compound  space group  case  functional  remark  result  experiment
orthorhombic U(PO$_{4}$)Cl  Cmcm, #63  -  r2SCAN+U  -  vibrational free energy (50 K) 75 meV/atom; vibrational free energy (100 K) 73 meV/atom; vibrational free energy (200 K) 62 meV/atom; vibrational free energy (298 K) 43 meV/atom; vibrational free energy (600 K) -49 meV/atom; vibrational free energy (1000 K) -224 meV/atom  -
trigonal Hg$_{3}$SiS$_{2}$F$_{6}$  P$\bar{3}$m1, #164  -  r2SCAN+rVV10  -  energy above hull 53 meV/atom; cohesive energy 3.53 eV/atom; density 6.59 g/cm³; formation energy with spin-orbit coupling -1.989 eV/atom  Hg3SiS2F6 (α, orthorhombic): density 6.607 g/cm³ (calculated from lattice parameters, X-ray)
monoclinic Ca$_{2}$Zn$_{3}$In intermetallic  Cm, #8  -  r2SCAN meta-GGA  -  states at the Fermi level 0.42 per eV per atom  -
monoclinic VNi$_{5}$ intermetallic  C2/m, #12  -  GGA-PBEsol  -  formation energy -0.18 eV per atom  -
monoclinic La$_{2}$NbO$_{5}$ (lanthanum niobium oxide)  C2/m, #12  (31$\bar{1}$) face  r2SCAN meta-GGA  -  surface energy 0.89 J/m²  -
MoOBr3  P21/c  -  r2SCAN+U+rVV10  -  calculated band gap 1.16 eV  -
cubic InAs (110) on top of hexagonal MoTe$_{2}$ (0001)  -  -  r2SCAN+rVV10 with HSE06 band edges  -  valence offset (film less substrate) 0.106 eV; conduction offset (film less substrate) -0.812 eV  -
C13H11NOS  P21  -  r2SCAN+rVV10  -  formation energy -0.08 eV per atom  -
monoclinic LiCrGe$_{2}$O$_{6}$  C2/c, #15  -  r2SCAN+U  -  mean spins with what they induce (Cr) 3 μB  -
tetragonal Ti$_{2}$Ni$_{2}$GaSb (titanium nickel gallium antimonide)  I$\bar{4}$2d, #122  T/K = 300  r2SCAN meta-GGA  -  cubic forces at classical thermal displacements percent of harmonic 14; four phonon percent of heat carrying phonons scattering 2; tunnelling percent of conductivity 2  -
tetragonal Y$_{2}$Rh$_{3}$IrGe$_{4}$ (yttrium rhodium iridium germanide)  P$\bar{4}$m2, #115  -  r2SCAN meta-GGA  -  mean Bader basin volume (Y) 15.4 Å³; mean Bader basin volume (Rh) 18.6 Å³; mean Bader basin volume (Ir) 21.2 Å³; mean Bader basin volume (Ge) 16.6 Å³  -
B20 RuGe  -  Ge-site Ga, in the growth limit that most favours this defect  r2SCAN with HSE06 band edges  -  formation energy with Fermi level at valence band top (charge 0) 0.24 eV; formation energy with Fermi level at valence band top (charge -1) 0.25 eV  -
InGaAs$_{2}$ (110)/Ni$_{2}$Ge interface  -  -  r2SCAN with HSE06 band edges  this method failed a lab check: a barrier's change between two contacts on one III–V crystal; this method failed a lab check: a barrier's change between two nitrides or other such compounds on Si or Ge  electron barrier -0.179 eV; hole barrier 0.698 eV  -
trigonal Mg$_{2}$Rh$_{3}$Bi intermetallic  P$\bar{3}$m1, #164  -  r2SCAN meta-GGA  -  formation energy -0.43 eV per atom  -
tetragonal NaCuSe (sodium copper selenide)  P4/nmm, #129  -  HSE06+SOC  -  undoped conductivity over relaxation time (600 K) 5.2e-05 ×10¹⁸ per Ω m s; undoped conductivity over relaxation time (900 K) 0.0046 ×10¹⁸ per Ω m s  -
matsubaraite (Sr$_{4}$Ti$_{5}$Si$_{4}$O$_{22}$)  C2/m, #12  (20$\bar{1}$) face, terminated by a half layer of O over TiO$_{2}$, from the bulk band edges  HSE06 hybrid DFT  -  surface ionization energy 8.54 eV  -
I10OsY6  P-1, no. 2  -  r2SCAN+SOC  -  valence spin splitting 0.00 meV; valence spin splitting coefficient α 0.00 eV Å; conduction spin splitting 0.00 meV; conduction spin splitting coefficient α 0.00 eV Å  -
monoclinic Sc$_{6}$ON$_{2}$  C2/m, #12  -  r2SCAN meta-GGA  -  field gradient Vzz (O) -0.42 ×10²¹ V/m²; field gradient's asymmetry (O) 0.86; quadrupole coupling size (O) 0.257 MHz; highest NQR line (O) 0.069 MHz; field gradient Vzz (N) 0.54 ×10²¹ V/m²; field gradient's asymmetry (N) 0.46  -
orthorhombic ZnSeO$_{3}$  Pnma, #62  Zn-site Li  DD-RSH-CAM  further charges may be stable  transition level above valence band (0/-1) 1.17 eV; transition level below conduction band (0/-1) 5.15 eV  -
amorphous Ta40Si39Hf21 oxide  -  -  r2SCAN+rVV10  a learned potential made the glass; this method failed its lab check; its conductivities tend to be low  Allen-Feldman thermal conductivity (600 K) 0.720 W/(m K)  -
FrYbCuS3  Cmcm  -  HSE06 hybrid DFT  -  calculated least direct gap 1.16 eV  -
Ti4SnSiN2  P-6m2  As substituting for N, 1 in 8  r2SCAN+SOC  -  substitution energy 4.24 eV  -
monoclinic CoFeS$_{4}$ (cobalt iron sulfide)  P2/m, #10  -  r2SCAN meta-GGA  -  elastic constant (C44) 83.2 GPa; elastic constant (C55) 108 GPa; elastic constant (C66) 84.3 GPa; elastic constant (C15) 5.7 GPa; elastic constant (C25) 7.6 GPa; elastic constant (C35) -16.3 GPa  -
tetragonal PbCdF$_{4}$ (lead cadmium fluoride)  P4/mmm, #123  -  r2SCAN meta-GGA  -  field gradient Vzz (Pb) -4.59 ×10²¹ V/m²; field gradient's asymmetry (Pb) 0.00; field gradient Vzz (Cd) 1.51 ×10²¹ V/m²; field gradient's asymmetry (Cd) 0.00; field gradient Vzz (F) -2.60 ×10²¹ V/m²; field gradient's asymmetry (F) 0.64  -